r2SCAN+rVV10 gives triclinic C18H32CdN6O6S2 (space group No. 2) a volume of 8.5 Å³ per atom.

r2SCAN meta-GGA predicts that tetragonal TiGaSn (space group No. 129) has a volume of 19.2 Å³ per atom.

revPBE gives tetragonal Cr5Ge3 (space group No. 140) a volume of 13.5 Å³ per atom.

r2SCAN meta-GGA predicts that cubic Ba2SmOsO6 (space group No. 225) has a volume of 15.2 Å³ per atom.